Calculated properties

When Cu2SO4 (space group Fddd) is calculated with HSE, the ion-clamped dielectric constant is 3.32, the real part of the refractive index is 1.82, the refractive index anisotropy (Δn) is 0.105, the reflectivity below the band gap is 0.085 and the electronic part of the polarisability (α<sub>el</sub>) is 8.85 Å³ per formula unit.
We ran r²SCAN on KEuPd<sub>4</sub> (space group F-43m) and found that its ω<sub>p</sub> is 3.06 eV, its root-mean-square Fermi velocity is 2.69 ×10⁵ m/s, its interconnect figure of merit ρλ is 18.4 ×10⁻¹⁶ Ω m² and its spin polarisation of the current is -18 %.
We ran LDA+SOC on ordered Cs<sub>0.5</sub>K<sub>0.5</sub>CaBi (space group P4mm) and found that its m<sub>e</sub>* is 0.16 m_0.
When Mn<sub>2</sub>AlB<sub>2</sub> MAB phase (space group Cmmm) ((100) in-plane biaxial strain of +2.4%) is calculated with optB88-vdW, the net magnetic moment μ is 0.18 Bohr magnetons per atom.
We ran r²SCAN on Ti (space group R-3m) and found that its bulk modulus B is 116 GPa. Measurements on Ti (P63/mmc) find a bulk modulus of 105.1 GPa (300 K).
When Mg14GeTe16 (space group I-42m) is calculated with r²SCAN+rVV10, the density is 3.91 g cm⁻³, the energy relative to competing phases is 61 meV per atom and the energy of cohesion is 3.11 eV atom⁻¹.
We ran HSE12 on PbSnZn<sub>2</sub>Te<sub>4</sub> (space group P3m1) and found that its power reflection coefficient at 589 nm is 25.13 %, its RI at 589 nm is 2.979, its 589 nm extinction coefficient is 0.289, its RI at 193 nm is 1.270 and its 193 nm extinction coefficient is 2.193.
We ran r²SCAN+rVV10 with HSE06 band edges on a CaFI/phosphorene heterobilayer and found that its conduction-band offset (CaFI minus phosphorene) is 2.03 eV.
When GaNbO<sub>4</sub> (space group Cmmm) is calculated with PET-OMat-S (machine-learned potential) (remark: without LO-TO splitting), the ω<sub>max</sub>(Γ) is 771 cm⁻¹.
We ran HSE06 with spin–orbit coupling on n-type conduction in La<sub>3</sub>TiAs<sub>5</sub> (space group P6<sub>3</sub>/mcm) and found that its absolute Seebeck coefficient S(T = 600 K) at doping level N = 1e+18 cm⁻³ is 18 μV/K, its absolute Seebeck coefficient S(T = 600 K) at doping level N = 1e+19 cm⁻³ is 18 μV/K, its absolute Seebeck coefficient S(T = 600 K) at doping level N = 1e+20 cm⁻³ is 19 μV/K and its absolute Seebeck coefficient S(T = 600 K) at doping level N = 1e+21 cm⁻³ is 20 μV/K.
We ran r²SCAN on Cu<sub>2</sub>MnCr<sub>3</sub>Se<sub>8</sub> (space group R-3m) (T = 600 K) and found that its 3rd-order/2nd-order force ratio in percent for thermal displacements with classical statistics is 27, its percentage of the inverse lifetime of heat-carrying phonons due to four-phonon collisions is 12 and its wave-like tunneling share of κ<sub>L</sub> in percent is 5.
When ordered Mg<sub>0.75</sub>Zn<sub>0.25</sub>O (space group P4/mmm) is calculated with r²SCAN, the highest lattice vibrational frequency is 694 cm⁻¹, the highest zone-center longitudinal optical phonon frequency is 694 cm⁻¹, the average phonon frequency is 367 cm⁻¹, the Debye temperature Θ<sub>D</sub> based on the mean phonon frequency ⟨ω⟩ is 704 K, the widest gap in the phonon density of states is 0 cm⁻¹ and the zero-point energy is 68.2 meV per atom.
When TlCu<sub>2</sub>TaS<sub>4</sub> (space group Ama2) is calculated with r²SCAN with spin–orbit coupling, the equilibrium electron-hole pair density of the undoped crystal at 900 K is 1.1e+16 cm^-3.
When BaMgMnF7 (space group P21/c) is calculated with r²SCAN+U, the net magnetic moment μ is 0.40 Bohr magnetons per atom.
When BaSrPt (space group P3m1) is calculated with r²SCAN+rVV10, the average Bader charge of Ba is 0.94 e, the average Bader charge of Sr is 0.91 e and the average Bader charge of Pt is -1.85 e.
When Ba3AgSi2O8 (space group C2/m) is calculated with HSE, the theoretical smallest direct band-gap energy E<sub>g</sub>,dir is 1.59 eV.